compound	symmetry	theory	result
β-trisilicon tetranitride	-	DFT (PBEsol)	cell volume (Z = 2) 146.7 Å³; volume per atom 10.48 Å³
Au₂PtO₅	P1̄	DFT (r2SCAN)	cell volume 231.0 Å³; number of atoms in the cell 16; volume per atom 14.44 Å³
K2AgCoF6	R-3	r²SCAN+rVV10	cell volume (hexagonal axes) 424.2 Å³; number of atoms in the cell 30; volume per atom 14.14 Å³
Hg₄SSe₂Te	R3m	DFT (r2SCAN)	cell volume (hexagonal axes) 721.6 Å³; number of atoms in the cell 24